First-principles data

Crystal & Space group & Method & Result \\
\hline
orthorhombic lithium selenoindate & - & GGA-PBE & volume of the conventional unit cell 434.2 Å³; number of formula units Z 4 \\
HfTiN & #129 & PET-MAD-S 1.6 (machine-learned potential) & cell volume V 81.07 Å³; number of atoms in the cell 6; volume per atom 13.51 Å³ \\
Cu$_{2}$In$_{2}$Te$_{3}$S & #5 & GGA-PBEsol & volume of the conventional unit cell 434.3 Å³; number of atoms in the cell 16 \\
Nb$_{5}$VCN$_{5}$ & #156 & r²SCAN & cell volume V 127.2 Å³; number of formula units Z 1; volume per atom 10.60 Å³ \\